First-principles data

Formula	Space group	System	Functional	Remark	Result
Ba2Au4SnGe3	P-4m2	-	r²SCAN	-	states at the Fermi level 0.40 per eV per atom
tetragonal perovskite SrRuO$_3$	I4/mcm, No. 140	neutral point defect V$_{Sr}$, strontium-rich environment	r²SCAN	-	formation energy 6.16 eV
AgCuAl$_2$Se$_4$	I-42m, No. 121	conduction-band electrons	r²SCAN with spin–orbit coupling	-	highest power factor over relaxation time (300 K) 1.6 ×10¹⁰ W/(m K² s); highest power factor over relaxation time (600 K) 4.4 ×10¹⁰ W/(m K² s); highest power factor over relaxation time (900 K) 7.9 ×10¹⁰ W/(m K² s)
amorphous Hf62Y20Mg18 oxynitride with 30% N	-	-	r²SCAN+rVV10	a learned potential made the glass	mean Born charge (Hf) 4.64 e; mean Born charge (Mg) 2.14 e; mean Born charge (N) -3.11 e; mean Born charge (O) -2.53 e; mean Born charge (Y) 3.90 e
full-Heusler ZrCo$_2$Ga	Fm-3m, No. 225	(001) in-plane biaxial strain of +2%	PET-OMat-S (machine-learned potential)	-	volume 14.2 Å³/atom
Tl2CoCr2Se6	C2/m	-	r²SCAN	-	formation energy -0.58 eV/atom
LaBi$_2$O$_6$	P-31m, No. 162	-	r²SCAN	-	states at Fermi level with spin-orbit coupling 0.41 per eV per atom
ScCu$_4$Zn$_4$	I4/mmm, No. 139	-	r²SCAN	-	absorption of a small sphere in water (400 to 700 nm) 18 μm²/μm³; absorption of a small sphere in water (700 to 1350 nm) 3.6 μm²/μm³
RbLa$_2$C$_6$O$_6$N$_6$Cl	P6$_3$/m, No. 176	-	r²SCAN	-	formation energy -1.42 eV/atom
Si$_{58}$C$_{42}$ glass (at.%, mass density 2.380 g cm⁻³)	-	-	r²SCAN+rVV10	a learned potential made the glass	Young's modulus 171.711 GPa; mean bond length 2.001 Å; formation energy 0.299 eV/atom; pressure -8.784 GPa
Ca$_3$Y$_2$Si$_3$O$_{12}$	Ia-3d, No. 230	temp. 300 K	r²SCAN	-	frequency below which heat is carried (50%) 59 cm-1; frequency below which heat is carried (90%) 215 cm-1
C16H13CuIN2P	P-1	-	r²SCAN+rVV10	-	field gradient Vzz (Cu) 3.35 ×10²¹ V/m²; field gradient's asymmetry (Cu) 0.58; quadrupole coupling size (Cu) 17.8 MHz; highest NQR line (Cu) 9.39 MHz; field gradient Vzz (P) -9.72 ×10²¹ V/m²; field gradient's asymmetry (P) 0.08
Sc$_2$Co$_2$Si$_2$C	C2/m, No. 12	-	r²SCAN	-	field gradient Vzz (Sc) -0.83 ×10²¹ V/m²; field gradient's asymmetry (Sc) 0.75; quadrupole coupling size (Sc) 4.40 MHz; highest NQR line (Sc) 0.885 MHz; field gradient Vzz (Co) 2.57 ×10²¹ V/m²; field gradient's asymmetry (Co) 0.15
vanadium phosphide/c-BN(110)	-	-	r²SCAN with HSE06 band edges	this method failed its lab check	electron barrier 3.07 eV; hole barrier 2.71 eV
Li$_3$NpSb$_2$Se$_6$	C2/m, No. 12	-	r²SCAN	-	sizes of spin moments (with spin-orbit coupling, Np) 3.58 μB
Ba$_6$Pb$_2$NF	Fm-3m, No. 225	-	r²SCAN+rVV10	-	calculated band gap with spin-orbit coupling 0.00 eV